Formula & Symmetry & Theory & Incompressibility [GPa] \\
\hline
MgMnPdAu & #216 & r2SCAN & 114 \\